Calculated properties

We ran r2SCAN+rVV10 on Pnma Sb2S3(100) on P-3m1 HfSe2(0001) and found that its interface separation energy is 0.239 J/m^2, its shortest nearest-neighbour distance across the interface is 3.38 Å and its interface dipole is -0.0330 eV.
When Ba₂CaAg₆ [P6/mmm] is calculated with DFT (r2SCAN), the density of states at the Fermi energy is 0.34 per eV per atom.
When DyPt₂In [P6₃/mmc] is calculated with DFT (r2SCAN), the C11 is 198 GPa, the C12 is 134 GPa, the C13 is 98.6 GPa, the C33 is 183 GPa and the C44 is 46.4 GPa.
We ran HSE06+D3(BJ) on CuSF [C2/m] and found that its density of states N(E) averaged over approximately EF ± 0.2 eV is 0.269 states/eV per atom.
When La₅As₄Te [Immm] is calculated with r2SCAN+rVV10, the mean Bader charge on lanthanum atoms is 1.64 e, the mean Bader charge on arsenic atoms is -1.72 e and the mean Bader charge on tellurium atoms is -1.31 e.
We ran DFT (r2SCAN) on Ca₃CuAg [P2₁/m] and found that its phonon cutoff energy is 24 meV.
When F on O's site in ZrSiO4 [I41/amd] is calculated with the study of a defect in HSE06 (with r2SCAN's lattice and size correction), the impurity donor depth below the bottom of the conduction band with the HSE06 hybrid functional is 1.03 eV, the HSE06 defect acceptor level above the VBM is 5.41 eV and the HSE06 energy separation between the deepest defect level and the nearest band edge is 1.03 eV.
When Ca₂TiO₄ [Fddd] is calculated with DFT (r2SCAN) (remark: without LO-TO splitting), the ω_max(Γ) is 778 1/cm.
We ran r2SCAN+SOC on holes in thorium diarsenide [Pnma] (remark: The undoped crystal's own electrons and holes change the coefficient by 10 μV/K or more up to 10²⁰ per cm³ at 300 K, up to 10²⁰ at 600 K and up to 10²⁰ at 900 K, and the second set's often at heavier doping and lower temperature too. Those values hang on the overlap, and on giving electrons and holes the same relaxation time. r2SCAN can close a real gap. HSE06 gives these bands no gap) and found that its Seebeck coefficient at 900 K and a carrier concentration of 1e+18 cm⁻³ is 26 uV/K, its Seebeck coefficient at 900 K and a carrier concentration of 1e+19 cm⁻³ is 28 uV/K, its Seebeck coefficient at 900 K and a carrier concentration of 1e+20 cm⁻³ is 51 uV/K and its Seebeck coefficient at 900 K and a carrier concentration of 1e+21 cm⁻³ is 70 uV/K.
When the (110) surface of Co(BF4)F [C2/c] (ending in F over BF, from the bulk band edges) is calculated with r2SCAN+U, the CBM depth below vacuum is 4.80 eV.
We ran DFT (r2SCAN) on YCo2Sb2 [I4/mmm] and found that its PDOS(EF) of yttrium 4d orbitals per eV per atom of Y is 0.39, its PDOS(EF) of cobalt 3d orbitals per eV per atom of Co is 0.46, its PDOS(EF) of antimony 5s orbitals per eV per atom of Sb is 0.018 and its PDOS(EF) of antimony 5p orbitals per eV per atom of Sb is 0.15.
When HfTi2NiPd3As4 [Pm] is calculated with DFT (r2SCAN), the C46 is 1.9 GPa.